DFT results

## FeCs2F6 (I4/mmm)
r2SCAN results
magnetic moment: 0.44 μB/atom